First-principles data

We ran GGA-PBEsol on rhombohedral UTlF6 (No. 148) and found that its unit cell volume (hexagonal axes) is 414.4 Å³ and its number of formula units Z is 3.

When monoclinic BiIn2Au4 (No. 15) is calculated with r²SCAN, the volume of the conventional unit cell (Z = 4) is 619.9 Å³ and the volume per atom is 22.14 Å³.

We ran HSE on monoclinic Ti2ScKO6 (No. 15) and found that its volume of the conventional unit cell (40 atoms) is 635.4 Å³ and its volume per atom is 15.88 Å³.

When cubic SnZrSrBaO6 (No. 216) is calculated with LAK, the volume of the unit cell is 577.5 Å³ and the number of formula units Z is 4.

When B2 ZrRu (Pm-3m) is calculated with r2SCAN0, the volume of the unit cell is 34.36 Å³ and the number of atoms in the cell is 2.

When Cs2Al2Sb2O7 (P-3m1) is calculated with HSE, the unit cell volume is 260.9 Å³ and the number of formula units Z is 1.

We ran r²SCAN on rhombohedral MoHfSi2N5 (No. 160) and found that its cell volume (hexagonal axes, Z = 3) is 290.0 Å³.

When CaYIrZn (C2) is calculated with r²SCAN, the volume of the conventional unit cell is 183.3 Å³ and the number of formula units Z is 2.

When ScPtBi (F-43m) is calculated with BEEF-vdW, the unit cell volume is 284.3 Å³ and the number of formula units Z is 4.

When monoclinic Pb6SeSTe4 (No. 12) is calculated with HISS, the unit cell volume is 766.8 Å³ and the number of formula units Z is 2.

When tetragonal Ga2AgPt3 (No. 123) is calculated with PET-MAD-S 1.6 (machine-learned potential), the cell volume is 91.36 Å³, the number of formula units Z is 1 and the volume per atom is 15.23 Å³.

When rhombohedral ReVMnO7 (No. 146) is calculated with r²SCAN, the cell volume V (hexagonal axes, 30 atoms) is 554.1 Å³.

When cubic PdRuP (No. 216) is calculated with LDA, the unit cell volume is 167.1 Å³ and the number of formula units Z is 4.

When Ruddlesden-Popper PbBa2O4 is calculated with GGA-PBE, the volume of the conventional unit cell is 256.0 Å³ and the number of atoms in the cell is 14.

We ran B1WC on InAgCs2Cl6 double perovskite (No. 225) and found that its cell volume (40 atoms) is 1120 Å³ and its volume per atom is 28.00 Å³.

When hexagonal Ti6Ge2Si (No. 189) is calculated with HISS+SOC, the cell volume V is 141.2 Å³, the number of formula units Z is 1 and the volume per atom is 15.68 Å³.

We ran GGA-PBE on GaAlN2 (P4/mmm) and found that its conventional cell volume is 36.49 Å³ and its number of atoms in the cell is 4.

When rhombohedral ordered BaS0.25Se0.75 (No. 166) is calculated with r2SCAN+D4, the unit-cell volume (hexagonal axes) is 851.1 Å³ and the number of atoms in the cell is 24.

We ran r²SCAN on monoclinic ordered Al0.25In0.5Ga0.25OF (No. 8) and found that its volume of the unit cell (24 atoms) is 320.0 Å³.

When trigonal CrTi2CN2 (No. 164) is calculated with GGA-PBE, the cell volume V is 57.15 Å³ and the number of atoms in the cell is 6.

When cubic La3Sb (No. 221) is calculated with r²SCAN, the unit-cell volume is 125.2 Å³ and the number of atoms in the cell is 4.

We ran GGA-PBEsol on stannite HgCu2SiTe4 (No. 121) and found that its unit cell volume (Z = 2) is 438.0 Å³.

We ran r2SCAN-L on rhombohedral Al3PtTi2 (No. 166) and found that its unit-cell volume (hexagonal axes, Z = 3) is 280.0 Å³.

We ran r²SCAN on hexagonal SnZrCu (No. 186) and found that its cell volume V (Z = 2) is 112.6 Å³ and its volume per atom is 18.77 Å³.